DFT results

When RaSrHfZrO$_{6}$ [P2$_{1}$/m] is calculated with r2SCAN, the unit cell volume (Z = 2) is 291.2 Å³. We ran r2SCAN on Sm3AgN [Imma] and found that its cell volume is 466.6 Å³ and its number of atoms in the cell is 20. When PaRu$_{2}$Al [P4/mmm] is calculated with r2SCAN, the volume of the unit cell (4 atoms) is 66.84 Å³. When AcCrAsH [P4/nmm] is calculated with r2SCAN, the unit-cell volume (Z = 2) is 154.5 Å³. We ran r2SCAN on Zr3Mo7S18 [Cm] and found that its unit cell volume is 1068 Å³ and its number of atoms in the cell is 56. When V$_{2}$CoNi$_{2}$Si$_{4}$ [P3m1] is calculated with vdW-DF-cx, the unit cell volume (9 atoms) is 119.9 Å³. When Co$_{3}$Ni$_{2}$Be$_{4}$P [R-3m] is calculated with r2SCAN, the unit-cell volume (hexagonal axes) is 267.9 Å³, the number of formula units Z is 3 and the volume per atom is 8.930 Å³. We ran r2SCAN on LaBiI$_{2}$Cl [P-3m1] and found that its volume of the unit cell (10 atoms) is 404.4 Å³ and its volume per atom is 40.44 Å³. We ran SevenNet-0 (machine-learned potential) on Nb$_{3}$VO$_{8}$ [C2/m] and found that its unit-cell volume (Z = 2) is 350.4 Å³. When Pb5C4Ge [R3m] is calculated with PBEsol, the unit cell volume (hexagonal axes) is 619.8 Å³ and the number of atoms in the cell is 30. We ran PBE on B19 TiPt [Pmma] and found that its volume of the conventional unit cell (Z = 2) is 62.66 Å³ and its volume per atom is 15.67 Å³. We ran PET-OMAD-S (machine-learned potential) on orthorhombic KCNS and found that its conventional cell volume (16 atoms) is 328.3 Å³. We ran HSE06 on MgInPTe [Pmn21] and found that its unit-cell volume (8 atoms) is 234.4 Å³. When B$_{4}$As$_{3}$P [Pmn2$_{1}$] is calculated with HSE06, the conventional cell volume is 208.5 Å³, the number of atoms in the cell is 16 and the volume per atom is 13.03 Å³. We ran r2SCAN on ScSeS [P-1] and found that its volume of the unit cell (6 atoms) is 128.9 Å³. When V$_{4}$CN$_{3}$ [P6$_{3}$/mmc] is calculated with r2SCAN, the unit cell volume is 137.6 Å³ and the number of formula units Z is 2. We ran HSEsol on TmTh2Pt2AgSn3 [P3m1] and found that its unit-cell volume is 223.7 Å³ and its number of atoms in the cell is 9. When Na$_{2}$Cu$_{2}$SeTe [P4mm] is calculated with r2SCAN, the volume of the unit cell (6 atoms) is 123.8 Å³. When Ti$_{5}$In$_{2}$C$_{3}$ [R-3m] is calculated with PBEsol, the unit cell volume (hexagonal axes) is 411.3 Å³ and the number of atoms in the cell is 30. When AcAg$_{2}$BSeS$_{3}$ [P1] is calculated with HSE06 (remark: doubtful), the unit-cell volume (Z = 1) is 166.9 Å³. When NaGeH3 [P21/m] is calculated with PET-MAD-S 1.6 (machine-learned potential), the unit cell volume is 143.1 Å³, the number of atoms in the cell is 10 and the volume per atom is 14.31 Å³. We ran PET-OMAD-S (machine-learned potential) on Ba$_{3}$Zn$_{2}$Cd [P-3m1] and found that its cell volume V is 199.9 Å³ and its number of formula units Z is 1. When Al$_{4}$Si$_{4}$As$_{3}$P [Cm] is calculated with PBEsol, the unit cell volume is 517.9 Å³, the number of formula units Z is 2 and the volume per atom is 21.58 Å³. When gallium antimonide-I is calculated with MACE-MPA-0 (machine-learned potential), the unit-cell volume (8 atoms) is 238.7 Å³.